DFT results

## trigonal SSe$_{5}$Sn$_{2}$Zr (space group P3m1)
rVV10 results
volume of the conventional unit cell (Z = 1): 236.8 Å³

## orthorhombic B$_{7}$SiTi$_{4}$ (space group Cmcm)
DFT (PBEsol) results
unit-cell volume: 432.0 Å³
number of formula units Z: 4

## cubic AlFeHfRh (space group F$\bar{4}$3m)
AM05 results
conventional cell volume: 226.3 Å³
number of atoms in the cell: 16
volume per atom: 14.15 Å³

## rhombohedral KO$_{12}$P$_{3}$Sn$_{4}$ (space group R3c)
DFT (PBEsol) results
unit cell volume (hexagonal axes): 1849 Å³
number of formula units Z: 6

## hexagonal GeSi (space group P6$_{3}$/mmc)
DFT (r2SCAN) results
unit cell volume: 71.35 Å³
number of formula units Z: 2
volume per atom: 17.84 Å³

## tetragonal Au$_{2}$InPdSb$_{2}$ (space group P$\bar{4}$m2)
DFT (r2SCAN) results
unit cell volume: 138.3 Å³
number of atoms in the cell: 6

## tetragonal AlInMgTe$_{4}$ (space group I$\bar{4}$)
r2SCAN+rVV10 results
unit cell volume: 469.1 Å³
number of atoms in the cell: 14

## trigonal Ge$_{5}$Si$_{7}$ (space group P3m1)
SevenNet-l3i5 (machine-learned potential) results
unit cell volume (12 atoms): 260.2 Å³

## InGa5Sb3As3 (space group Pmm2)
MS1 results
cell volume V: 323.3 Å³
number of formula units Z: 1

## hexagonal AuBa$_{3}$Cu$_{2}$Mg$_{3}$ (space group P$\bar{6}$)
DFT (r2SCAN) results
volume of the unit cell: 260.5 Å³
number of atoms in the cell: 9

## orthorhombic BaS$_{2}$ (space group Immm)
MACE-MPA-0 (machine-learned potential) results
unit cell volume: 191.2 Å³
number of atoms in the cell: 6

## Cd2HgSe2S (space group P3m1)
DFT (PBEsol) results
unit cell volume (Z = 2): 326.2 Å³

## triclinic Ag$_{2}$Mo$_{2}$O$_{7}$ (space group P$\bar{1}$)
DFT (r2SCAN) results
unit cell volume (22 atoms): 298.1 Å³

## AuCuSn2 (space group P3m1)
SevenNet-l3i5 (machine-learned potential) results
cell volume: 258.0 Å³
number of formula units Z: 3

## monoclinic ClMgS$_{2}$Sb (space group C2/m)
DFT (PBEsol) results
unit cell volume (Z = 4): 438.3 Å³

## orthorhombic AlMo$_{5}$ (space group Cmmm)
PET-OMat-S (machine-learned potential) results
conventional cell volume (Z = 2): 187.3 Å³

## Li2InGaO4 (space group P-6m2)
MACE-MPA-0 (machine-learned potential) results
unit-cell volume: 202.1 Å³
number of atoms in the cell: 16
volume per atom: 12.63 Å³

## cubic TbZn (space group Pm$\bar{3}$m)
DFT (PBE) results
conventional cell volume (Z = 1): 46.00 Å³

## orthorhombic CaSSeSn (space group Pmm2)
DFT (PBEsol) results
volume of the conventional unit cell: 98.38 Å³
number of atoms in the cell: 4

## hexagonal Ca$_{3}$Na$_{5}$Pd (space group P$\bar{6}$2m)
DFT (r2SCAN) results
unit-cell volume (Z = 1): 317.4 Å³
volume per atom: 35.27 Å³

## monoclinic GeS$_{4}$Se$_{2}$Sn$_{2}$ (space group C2/m)
rev-vdW-DF2 results
unit cell volume (Z = 2): 416.8 Å³
volume per atom: 23.16 Å³

## cubic Li$_{3}$Sb
DFT (LDA) results
unit cell volume (16 atoms): 262.5 Å³
volume per atom: 16.41 Å³

## orthorhombic AgCd$_{3}$Ta$_{6}$ (space group Amm2)
WC results
unit cell volume (Z = 2): 366.6 Å³

## Mg2Hg5S7 (space group R3m)
DFT (r2SCAN) results
volume of the unit cell (hexagonal axes): 1052 Å³
number of formula units Z: 3